Simulation summary

Sc<sub>3</sub>Pd<sub>2</sub>Au (space group P4/mmm), lattice fixed to that of Sc<sub>3</sub>Pd<sub>2</sub>Ni
functional: PBEsol+DMFT
Sommerfeld parameter γ: 10.488 mJ/(mol K²)

KTlBr<sub>4</sub> (space group Pnna)
functional: r²SCAN+rVV10
50 K vibrational entropy: 82.8 J/(mol K)
100 K vibrational entropy: 159.0 J/(mol K)
200 K vibrational entropy: 253.2 J/(mol K)
298 K vibrational entropy: 310.8 J/(mol K)
600 K vibrational entropy: 414.0 J/(mol K)
1000 K vibrational entropy: 490.2 J/(mol K)

TiSn<sub>9</sub>O<sub>20</sub> (space group C2/m)
functional: r²SCAN, harmonic, at constant volume
harmonic heat capacity C<sub>V</sub> at 298 K (r2SCAN): 552 J/(mol K)

tetragonal Ir6CrTi (space group P4/mmm)
functional: PBEsol+DMFT
Sommerfeld parameter γ: 18.520 mJ/(mol K²)